Compound	Symmetry	Functional	States at the Fermi level [per eV per atom]
Hf3Fe2Ga4	C2/m	r2SCAN meta-GGA	0.39
La5Co2Al3	Cmcm	r2SCAN meta-GGA	0.89
Ti4C3As	P63/mmc	r2SCAN meta-GGA	0.46
HfIrAl5	P4/mmm	r2SCAN meta-GGA	0.32
Sc3Pd2Al3Si	P-62m	r2SCAN meta-GGA	0.33
Ca2Mn2N3	C2/m	r2SCAN meta-GGA	0.13
Ba5Sr2In5	R-3m	r2SCAN meta-GGA	0.68
Sr8CoMn2N8	C2/m	r2SCAN meta-GGA	0.22
BaMg2	Fd-3m	r2SCAN meta-GGA	1.25
Eu2SnS4	Pbam	r²SCAN+rVV10	0.65
Pd4SbP	Cmc21	r2SCAN meta-GGA	0.31
FePd3	I4/mmm	r2SCAN meta-GGA	0.46